Computed values

Formula & Space group & Functional & Wire-grid extinction ratio at 248 nm [dB] & Wire-grid transmittance at 248 nm [%] \\
\hline
Ba$_2$GaH$_2$LiP$_2$ & P$\bar{4}$m2 & Meep, on r²SCAN with the gap of HSE06 & 36.6 & 43 \\
AlBa$_2$BiSe$_2$Te$_3$ & Cmc2$_1$ & Meep, on r²SCAN with the gap of HSE06 & 32.1 & 44 \\